Simulation summary

compound, symmetry, theory, result, experiment
Hf2N2S, P-3m1, DFT (r2SCAN), position of the strongest Raman peak 121 cm⁻¹; strongest Raman peak area as % of total spectral area 41; absolute Raman scattering efficiency of the strongest line 1100 ×10⁻⁹ per cm per sr; Raman scattering efficiency dS/dΩ summed over all modes 2800 ×10⁻⁹ per cm per sr; average high-frequency dielectric constant ε_∞ 7.92, -
low-temperature phase BiMn, P63/mmc, DFT (r2SCAN), position of the strongest Raman peak 74 cm⁻¹, -
ordered Mg0.25Hg0.75S, P-43m, r2SCAN+rVV10 and r2SCAN, position of the strongest Raman peak 143 cm⁻¹; strongest Raman peak area as % of total spectral area 93; absolute Raman scattering efficiency of the strongest line 2600 ×10⁻⁹ per cm per sr; Raman scattering efficiency dS/dΩ summed over all modes 2800 ×10⁻⁹ per cm per sr; average high-frequency dielectric constant ε_∞ 7.18, -
In2Zn3Se6, R3, r2SCAN+rVV10 and r2SCAN, position of the strongest Raman peak 133 cm⁻¹; strongest Raman peak area as % of total spectral area 30; absolute Raman scattering efficiency of the strongest line 2000 ×10⁻⁹ per cm per sr; Raman scattering efficiency dS/dΩ summed over all modes 6500 ×10⁻⁹ per cm per sr; average high-frequency dielectric constant ε_∞ 6.70, -
ZnP2, Pna21, DFT (r2SCAN), position of the strongest Raman peak 422 cm⁻¹; strongest Raman peak area as % of total spectral area 26; absolute Raman scattering efficiency of the strongest line 710 ×10⁻⁹ per cm per sr; Raman scattering efficiency dS/dΩ summed over all modes 2800 ×10⁻⁹ per cm per sr; average high-frequency dielectric constant ε_∞ 8.94, -
BiTiSbO6, P312, DFT (r2SCAN), position of the strongest Raman peak 666 cm⁻¹; strongest Raman peak area as % of total spectral area 32; absolute Raman scattering efficiency of the strongest line 480 ×10⁻⁹ per cm per sr; Raman scattering efficiency dS/dΩ summed over all modes 1500 ×10⁻⁹ per cm per sr; average high-frequency dielectric constant ε_∞ 5.40, -
ZrMgBa2S5, Cmc21, r2SCAN+rVV10 and r2SCAN, position of the strongest Raman peak 328 cm⁻¹; strongest Raman peak area as % of total spectral area 18; absolute Raman scattering efficiency of the strongest line 430 ×10⁻⁹ per cm per sr; Raman scattering efficiency dS/dΩ summed over all modes 2300 ×10⁻⁹ per cm per sr; average high-frequency dielectric constant ε_∞ 5.62, -
Sr5OS4, I4, r2SCAN+rVV10 and r2SCAN, position of the strongest Raman peak 114 cm⁻¹; strongest Raman peak area as % of total spectral area 16; absolute Raman scattering efficiency of the strongest line 9.2 ×10⁻⁹ per cm per sr; Raman scattering efficiency dS/dΩ summed over all modes 56 ×10⁻⁹ per cm per sr; average high-frequency dielectric constant ε_∞ 4.19, -
moganite (SiO2), -, DFT (r2SCAN), position of the strongest Raman peak 221 cm⁻¹; strongest Raman peak area as % of total spectral area 37; absolute Raman scattering efficiency of the strongest line 32 ×10⁻⁹ per cm per sr; Raman scattering efficiency dS/dΩ summed over all modes 85 ×10⁻⁹ per cm per sr; average high-frequency dielectric constant ε_∞ 2.38, "SiO2 (amorphous): electronic permittivity 2.13 (293 K, square of refractive index)"
ZnCu2Sr2O2S2, I4/mmm, DFT (r2SCAN), position of the strongest Raman peak 94 cm⁻¹; strongest Raman peak area as % of total spectral area 39; absolute Raman scattering efficiency of the strongest line 590 ×10⁻⁹ per cm per sr; Raman scattering efficiency dS/dΩ summed over all modes 1500 ×10⁻⁹ per cm per sr; average high-frequency dielectric constant ε_∞ 5.92, -
GaInS3, Cmc21, r2SCAN+rVV10 and r2SCAN, position of the strongest Raman peak 106 cm⁻¹; strongest Raman peak area as % of total spectral area 20; absolute Raman scattering efficiency of the strongest line 810 ×10⁻⁹ per cm per sr; Raman scattering efficiency dS/dΩ summed over all modes 4000 ×10⁻⁹ per cm per sr; average high-frequency dielectric constant ε_∞ 5.94, -
V2SrO6, Pnma, DFT (r2SCAN), position of the strongest Raman peak 178 cm⁻¹; strongest Raman peak area as % of total spectral area 15; absolute Raman scattering efficiency of the strongest line 500 ×10⁻⁹ per cm per sr; Raman scattering efficiency dS/dΩ summed over all modes 3300 ×10⁻⁹ per cm per sr; average high-frequency dielectric constant ε_∞ 4.33, -
melilite-type ZnBa2Ge2O7, -, DFT (r2SCAN), position of the strongest Raman peak 762 cm⁻¹; strongest Raman peak area as % of total spectral area 33; absolute Raman scattering efficiency of the strongest line 85 ×10⁻⁹ per cm per sr; Raman scattering efficiency dS/dΩ summed over all modes 260 ×10⁻⁹ per cm per sr; average high-frequency dielectric constant ε_∞ 3.14, -